Computed values

formula & theory & remark & ideal work of separation (W_sep) [J/m^2] \\
\hline
Pm-3m Ni3Ge(110)/F-43m ScPdSb(110) junction & r²SCAN+rVV10 & this method failed a lab check: work of separation & 3.23 \\